| Compound | Functional | Minimum atom–atom distance between film and substrate [Å] |
|---|---|---|
| niobium disilicide (0001) (P6222) on a niobium arsenide (001) (I41md) substrate | r2SCAN+rVV10 | 2.58 |